Simulation summary

* TiNiCuAl in F-43m: GGA-PBEsol elastic stiffness c44 109.0 GPa, direction-averaged ω<sub>p</sub> 3.282 eV, directionally averaged resistivity–mean free path product 15.75 10⁻¹⁶ Ω m², Poisson's ratio (Voigt–Reuss–Hill average) 0.320, speed of sound (longitudinal, polycrystalline) 6.317 km s⁻¹, transverse elastic wave velocity in the polycrystal 3.254 km s⁻¹
* HfTaAg in P4/nmm: MACE-MPA-0 (machine-learned potential) elastic stiffness c44 64.55 GPa, Poisson's ratio (Voigt–Reuss–Hill average) 0.345, speed of sound (longitudinal, polycrystalline) 3.651 km s⁻¹, transverse elastic wave velocity in the polycrystal 1.775 km s⁻¹, Debye temperature from elastic constants 222.2 K
* LaRh<sub>2</sub>Zn<sub>3</sub> in P6/mmm: PET-MAD-S 1.6 (machine-learned potential) elastic stiffness c44 59.20 GPa, Poisson's ratio (Voigt–Reuss–Hill average) 0.355, speed of sound (longitudinal, polycrystalline) 4.158 km s⁻¹, transverse elastic wave velocity in the polycrystal 1.972 km s⁻¹, Debye temperature from elastic constants 255.1 K
* Cr8Pt in I4/mmm: SevenNet-l3i5 (machine-learned potential) elastic stiffness c44 83.18 GPa, Poisson's ratio (Voigt–Reuss–Hill average) 0.387, speed of sound (longitudinal, polycrystalline) 5.924 km s⁻¹, transverse elastic wave velocity in the polycrystal 2.544 km s⁻¹, Debye temperature from elastic constants 372.4 K
* MgTaRh<sub>2</sub> in P4/mmm: PET-OMat-S (machine-learned potential) elastic stiffness c44 64.91 GPa, Poisson's ratio (Voigt–Reuss–Hill average) 0.315, speed of sound (longitudinal, polycrystalline) 4.289 km s⁻¹, transverse elastic wave velocity in the polycrystal 2.231 km s⁻¹, Debye temperature from elastic constants 295.4 K
* Mg6Ir2Rh in P-3m1: PET-OMAD-S (machine-learned potential) elastic stiffness c44 38.04 GPa, Poisson's ratio (Voigt–Reuss–Hill average) 0.283, speed of sound (longitudinal, polycrystalline) 4.587 km s⁻¹, transverse elastic wave velocity in the polycrystal 2.521 km s⁻¹, Debye temperature from elastic constants 330.2 K
* MgY<sub>3</sub>N in R-3c: SevenNet-l3i5 (machine-learned potential) (remark: doubtful) elastic stiffness c44 36.89 GPa, Poisson's ratio (Voigt–Reuss–Hill average) 0.296, speed of sound (longitudinal, polycrystalline) 5.286 km s⁻¹, transverse elastic wave velocity in the polycrystal 2.843 km s⁻¹, Debye temperature from elastic constants 331.2 K